Simulation summary

Calculations on MnCoSe2 [P-4m2] with optB86b-vdW (remark: doubtful) yield a density of states within about 0.2 eV of the Fermi level of 0.938 states/eV per atom, a mean Fermi velocity of 1.750 10⁵ m/s, a spin polarisation near the Fermi level of -35.40 % and a largest spin moment on one atom of 2.124 μB. With r2SCAN+rVV10, we obtain for Pm-3m VRh3(100) on Pnma TiSi(001) a work of separation of 4.46 J/m², a shortest distance across of 2.37 Å and a contact potential of 1.03 eV. Calculations on a Hf–H defect pair (Hf_Al–H_i) in aluminum nitride with r²SCAN (remark: at or just beyond a band edge in HSE06) yield a transition level above valence band (-1/-2) of 5.32 eV. With r²SCAN, we obtain for hP12-tungsten diboride an electron phonon coupling lambda of 0.36, a three lowest branches share of lambda of 25 %, a superconducting temperature of 0.23 K, a superconducting temperature anisotropic of 0.32 K, a superconducting temperature by McMillan's formula of 0.27 K and a superconducting temperature by Allen and Dynes formula of 0.28 K. With HSEsol, we obtain for BiSc3In2N6 [P3m1, trigonal] a computed smallest direct gap of 2.494 eV and a hole mass (harmonic mean over directions) of 0.740 m_e. Calculations on a vanadium-site vacancy (v_V) in scheelite lutetium orthovanadate (in the growth that favours it most) with r2SCAN with HSE06 band edges (remark: further charges may be stable) yield a formation energy with Fermi level in mid gap of 6.29 eV. With r²SCAN, we obtain for AmHg2Cd [Fm-3m, cubic] a magnetic moment of 0.00 μB/atom. Calculations on MgNiNpO6 [C2/c] with r2SCAN+U yield a field gradient Vzz (Mg) of 0.88 ×10²¹ V/m², a field gradient's asymmetry (Mg) of 0.19, a quadrupole coupling size (Mg) of 4.24 MHz, a highest NQR line (Mg) of 1.26 MHz, a field gradient Vzz (Ni) of -4.62 ×10²¹ V/m² and a field gradient's asymmetry (Ni) of 0.06. With GGA-PBEsol, we obtain for LaYMg6 [P4/mmm, tetragonal] an elastic Debye temperature of 332.1 K. Calculations on RbBe2PuF8 [R32, rhombohedral] with r²SCAN yield a site moments (Pu) of 4.40 μB. With r²SCAN, we obtain for HfZrSi4C6 [Cm, monoclinic] a lowest optical phonon at the zone centre (negative if imaginary) of 111.8 cm⁻¹. Calculations on Ga2TeSeCl2 [P21, monoclinic] (gap: HSE06, wavelength: 193, period: 100, width: 30, height: 150) with Meep, on r2SCAN with the gap of HSE06 yield a wire grid's extinction ratio at 193 nm of 32.4 dB and a wire grid's transmittance at 193 nm of 26 %.